DFT results

With r²SCAN+rVV10, we obtain for As3Eu3OTa [Pnma] a calculated whole band gap of the insulating spin of 1.42 eV.

Calculations on Cl4CrIn2 [I4/mmm] with r²SCAN+U+rVV10 yield a calculated whole band gap of the insulating spin of 3.38 eV.